{"formula": "MgTaO3", "sg": "Pm-3m, No. 221", "xc": "GGA-PBE", "unit-cell volume [Å³]": 63.98, "number of atoms in the cell": 5, "volume per atom [Å³]": 12.80}
{"formula": "VMo2", "sg": "Cmcm", "xc": "r²SCAN", "unit cell volume (Z = 4) [Å³]": 177.7}
{"formula": "MgCd2Se2S", "sg": "Cmc21, No. 36", "xc": "HSE", "volume of the conventional unit cell (Z = 4) [Å³]": 642.5}
{"formula": "Rb2Sn2SbAs", "sg": "P3m1, No. 156", "xc": "r2SCAN+rVV10", "conventional cell volume [Å³]": 213.5, "number of atoms in the cell": 6}
{"formula": "Zr2Co3Al", "sg": "R-3m, No. 166", "xc": "vdW-DF3-opt1", "unit cell volume (hexagonal axes, Z = 3) [Å³]": 251.2, "volume per atom [Å³]": 13.96}
{"formula": "CaFeN2", "sg": "Fdd2, No. 43", "xc": "r²SCAN", "volume of the conventional unit cell [Å³]": 396.2, "number of atoms in the cell": 32}
{"formula": "LiFeO2 (lithium iron(III) oxide)", "sg": "C2/m, No. 12", "xc": "GGA-PBEsol", "volume of the conventional unit cell [Å³]": 67.82, "number of atoms in the cell": 8}
{"formula": "In2BP3", "sg": "Imm2, No. 44", "xc": "PET-OMAD-S (machine-learned potential)", "volume of the unit cell [Å³]": 238.1, "number of atoms in the cell": 12, "volume per atom [Å³]": 19.84}